DFT results

Task: estimate the r2SCAN+rVV10 result for rhombohedral AuInGe₂O₆ (R3).
Answer: volume of the conventional unit cell (hexagonal axes, 30 atoms) 317.6 Å³ and volume per atom 10.59 Å³